Computed values

orthorhombic BaCd$_2$ (space group Imma), temperature: 100 by self-consistent phonons (a learned potential corrected by r²SCAN, on DFT's structure as the potential relaxed it when warm) -> SCPH vibrational entropy S$_{vib}$ at 100 K (r2SCAN-corrected potential) 80.1 J/(mol K), SCPH stabilisation temperature with a machine-learned force field corrected to the r2SCAN level 0.0 K